Calculated properties

Crystal & Space group & Method & Result \\
\hline
CrTe2 & P63mc & r2SCAN+rVV10 & convex hull distance ΔE$_{hull}$ 29 meV atom⁻¹; E$_{coh}$ 3.27 eV atom⁻¹; Fermi-level density of states 0.44 per eV per atom; unrenormalised electronic heat capacity coefficient 3.12 mJ/(mol K²); mass per unit volume 6.45 g/cm3; SOC-corrected formation energy -0.357 eV atom⁻¹ \\
tetragonal PbPd$_{6}$Th & P4/mmm, no. 123 & DFT-r2SCAN & convex hull distance ΔE$_{hull}$ 0.0 meV atom⁻¹; E$_{coh}$ 4.81 eV atom⁻¹; Fermi-level density of states 0.19 per eV per atom; unrenormalised electronic heat capacity coefficient 3.68 mJ/(mol K²); mass per unit volume 12.66 g/cm3; SOC-corrected formation energy -0.638 eV atom⁻¹ \\
PaSnN & P4/nmm & DFT-r2SCAN & convex hull distance ΔE$_{hull}$ 3 meV atom⁻¹; E$_{coh}$ 6.06 eV atom⁻¹; Fermi-level density of states 0.76 per eV per atom; unrenormalised electronic heat capacity coefficient 5.37 mJ/(mol K²); mass per unit volume 9.90 g/cm3; SOC-corrected formation energy -1.278 eV atom⁻¹ \\
monoclinic PdLaCaGe$_{2}$ & C2/m, no. 12 & DFT-r2SCAN & convex hull distance ΔE$_{hull}$ 0.0 meV atom⁻¹; E$_{coh}$ 4.50 eV atom⁻¹; Fermi-level density of states 0.47 per eV per atom; unrenormalised electronic heat capacity coefficient 5.50 mJ/(mol K²); mass per unit volume 6.04 g/cm3 \\